Task: estimate the r2SCAN meta-GGA result for hexagonal La7Pt3(0001) [No. 186] (outermost layer La, subsurface 3 La and, on the other side, outermost layer 3 Pt, subsurface 3 La).
Answer: mean surface energy 0.90 J/m² and mean tensile surface stress averaged over directions -0.2 N/m